At the DFT-r2SCAN level, chalcopyrite AgGaS2 (No. 122) shows a maximum longitudinal piezoelectric stress coefficient of 0.29 C m⁻², a highest longitudinal piezoelectric charge constant d of 5.9 pC/N, a maximum shear piezoelectric coefficient d of 13.5 pC/N, a magnitude of the hydrostatic piezoelectric coefficient d_h of 0.0 pC/N, a maximum longitudinal g coefficient of 71.3 mV m/N and a largest squared electromechanical coupling coefficient for thickness vibration of 1.0 %. At the DFT-HSE06 level, the (001) AuBiTe surface (No. 198) (10.3 Å film) shows a surface ionisation energy of 4.62 eV. At the r2SCAN+SOC level, Zr4Nb3 (I4/mmm) shows a mean atomic volume of 20.7 A^3/atom. According to r2SCAN with HSE06 band edges, V_O in Ba4AgAuO6 (No. 63) (site 8f at 0 0.27 0.61) (remark: further charges may be stable) has a zero-phonon line energy E_ZPL for capture of an electron by the defect with charge +1 of 1.98 eV, a relaxation energy E_rel (electron capture, initial charge +1) of 0.41 eV, a mean energy of the phonons coupled to electron capture by a center of charge +1 of 36 meV, a lower bound on the Huang–Rhys factor S for electron capture in charge state +1 of 11.2, a classical electron capture barrier ΔE_b (initial charge +1) of 1.52 eV and a peak photon energy emitted if electron capture by the +1 charge state is radiative of 1.57 eV.